Calculated properties

Task: estimate the r2SCAN result for Cu2TiO4 (P2/m).
Answer: calculated minimum vertical gap between the valence and conduction bands 0.24 eV

Q: What does PBEsol give for MgPd2O3 (C2/m)?
A: The atomic volume is 10.9 A^3/atom.

Task: estimate the r2SCAN result for InGaAlP3 (I4mm).
Answer: density of states within about 0.2 eV of the Fermi energy 0.257 states/eV per atom

Q: What does r2SCAN give for YAl6Si18O2N30 (P1)?
A: The VB1–VB2 splitting in the spin channel of the VBM is 0.02 eV.

Q: What does PBEsol give for MgPb2S3 (Immm)?
A: The lowest zone-center optical phonon frequency (negative if imaginary) is -69.27 cm⁻¹.

Task: estimate the r²SCAN+U result for KFeCrF6 (C2/c).
Answer: energy above the hull (EAH) 13 meV/atom and crystallographic density Dx 3.09 g/cm^3

Q: What does r²SCAN+rVV10 with HSE06 band edges give for S vacancy in BaZnSnS4 (Fdd2) (site 16b at 0.13 0.46 0.88) (remark: further charges may be stable)?
A: The PL FWHM (300 K, electron capture, initial charge +1) is 0.48 eV.

Q: What does r2SCAN give for Ba2Bi2Si4O13 (C2/c) (at 300 K)?
A: The κL ∥ a (within one 100 nm grain) is 1.1 W/(m·K), the grain-interior phonon thermal conductivity parallel to b at 100 nm grain size is 1.4 W/(m·K) and the c-axis lattice thermal conductivity of a single 100 nm grain is 1.6 W/(m·K).

Q: What does r2SCAN give for MgCdSTe (P3m1)?
A: The lowest zone-center optical phonon frequency (negative if imaginary) is 41.89 cm⁻¹.

Q: What does r²SCAN+rVV10 give for TlYGeBr6 (P312)?
A: The ab-plane hole mass is 1.4 m0 and the hole mass parallel to the c-axis is 2.1 m0.

Task: estimate the r2SCAN result for a-W53Pt24Si18Ni5 (remark: a learned potential made the glass).
Answer: dens. 16.567 g/cm^3, mean coordination number 11.953, bond length averaged over all bonds 2.763 Å and formation energy per atom (E_form) 0.004 eV per atom

Task: estimate the r²SCAN + spin-orbit coupling result for Sr3Ga2P4 (C2/c).
Answer: Seebeck coefficient along the maximum-conductivity direction at zero doping and T = 900 K 512 μV/K, Seebeck coefficient S of the undoped material at 900 K along the axis of second-highest conductivity -85 μV/K and intrinsic Seebeck coefficient along the least conductive principal axis at 900 K 21 μV/K

Task: estimate the r2SCAN result for Ca3Hf2PbO9 (P-3m1).
Answer: lowest zone-center optical phonon frequency (negative if imaginary) -213.8 cm⁻¹, average high-frequency dielectric constant 4.127, orientationally averaged refractive index in the long-wavelength limit 2.031 and optical birefringence (extraordinary minus ordinary) 0.007

Q: What does r2SCAN give for YZrRu2 (P4/mmm)?
A: The N_4d(EF) of Y in states/(eV·Y atom) is 0.26, the N_4d(EF) of Zr in states/(eV·Zr atom) is 0.24 and the N_4d(EF) of Ru in states/(eV·Ru atom) is 0.31.

Q: What does r2SCAN give for Mg4Ir2In5 (P2/m)?
A: The DOS at the Fermi level (SOC included) is 0.38 per eV per atom.

Task: estimate the r2SCAN result for NbMnNi2 (P4/mmm) (remark: metallic, and in good metals electrons carry most of the heat).
Answer: B/G 1.95, longitudinal wave velocity 5.87 km s⁻¹, shear-wave speed cs 3.24 km s⁻¹, average sound velocity 3.61 km s⁻¹, θD 461 K and minimum lattice thermal conductivity 1.3 W/(m·K)

Q: What does r2SCAN give for TaCoSi (Pnma)?
A: The unscreened Drude ħω_p is 1.52 eV, the lowest principal unscreened plasma frequency is 1.19 eV, the position of the lowest plasmon resonance is 22.18 eV, the percentage of solar radiation absorbed by an opaque slab is 45 %, the T_lum (film thickness 10 nm) is 20 % and the energy width ΔE of the hyperbolic window is 0.00 eV.

Task: estimate the r2SCAN result for RhB (P63/mmc).
Answer: atomic volume 10.1 A^3/atom

Task: estimate the HSE06 result for a copper atom occupying a calcium lattice site in perovskite CaTiO3 (Pnma) (site fraction 1/8).
Answer: calculated HOMO-LUMO gap 3.143 eV, net μ_spin per cell 1 Bohr magnetons and maximum local spin moment 0.762 Bohr magnetons

Task: estimate the PBEsol + spin-orbit coupling result for MgAgAu2 (I4/mmm).
Answer: unscreened plasma energy ħω_pl 8.1 eV, root mean square electron velocity on the Fermi surface 1.20 ×10⁶ m/s, logarithmic average phonon frequency ω_log 9.6 meV, λ-weighted rms phonon frequency √⟨ω²⟩ 13 meV, electron-phonon coupling constant λ times mean square phonon energy 46 meV² and median phonon energy weighted by α²F(ω)/ω 9.0 meV

Q: What does r2SCAN give for a (111) slab of Pt2RhSb (P4/mmm) (Pt2RhSb termination above Pt2RhSb)?
A: The work function φ is 4.89 eV.

Q: What does PBEsol+DMFT at 600 K give for 6H-SrMnO3?
A: The magnetic-ion contribution to the states at the poorer edge of the DMFT gap (0 if there is no gap or a wide band sets it) is 61 % and the site-averaged persistent magnetic moment μ_Mn in DMFT is 2.90 Bohr magnetons.

Task: estimate the HSE06 + spin-orbit coupling result for holes in HfZr2N4 (Cmcm).
Answer: maximum power factor divided by relaxation time at room temperature 7.2 ×10¹⁰ W/(m K² s), maximum power factor divided by relaxation time at 600 K 20 ×10¹⁰ W/(m K² s) and maximum power factor divided by relaxation time at 900 K 37 ×10¹⁰ W/(m K² s)

Q: What does r2SCAN give for WO3 (P-421m)?
A: The cohesive energy per atom with spin-orbit coupling (SOC) is 6.32 eV per atom.
In experiments on WO3 (P21/c), the cohesive energy is 2439.8 kJ/mol (enthalpy of atomisation at 298.15 K).

Q: What does r2SCAN give for Fr3Mg2H7 (I4/mmm)?
A: The me* is 0.71 m0.

Q: What does r²SCAN+rVV10 give for a (100) slab of In3SbS6 (P21/m) (In termination above 2 S, from the bulk band edges)?
A: The surface electron affinity is 5.17 eV.

Task: estimate the PBEsol result for SrCrO4 (I41/amd).
Answer: lowest zone-center optical phonon frequency (negative if imaginary) 62.37 cm⁻¹, average high-frequency dielectric constant 3.397, Tr(κL)/3 at room temperature 4.211 W/(m·K), κph(300 K) perpendicular to the c axis 3.306 W/(m·K), c-axis κ_lat at room temperature 6.021 W/(m·K) and mean κ_lat of the monoisotopic crystal at room temperature 4.218 W/(m·K)

Task: estimate the HSE06 result for a neutral tellurium-on-cadmium antisite defect (next to 4 Se) in CdHgSeTe (P3m1) (calculated in a cell of 32 atoms).
Answer: calculated HOMO-LUMO gap 0.097 eV, net μ_spin per cell 0.000 Bohr magnetons and maximum local spin moment 0.000 Bohr magnetons

Q: What does MACE-MPA-0 (machine-learned potential) give for Pb3Ge5 (R3m)?
A: The C44 is 1.07 GPa and the isotropic Poisson ratio (VRH) is 0.422.

Task: estimate the rVV10 result for Mo2SSeTe2 (P3m1).
Answer: atomic volume 23.0 A^3/atom

Task: estimate the r2SCAN result for Rb3PbNp2O9 (P-3m1).
Answer: VB1–VB2 splitting in the spin channel of the VBM 0.51 eV

Q: What does r2SCAN give for trigonal Na4Ti5O12?
A: The energy above the hull (EAH) is 0.0 meV/atom, the cohesive energy (E_coh) is 5.93 eV per atom and the crystallographic density Dx is 3.73 g/cm^3.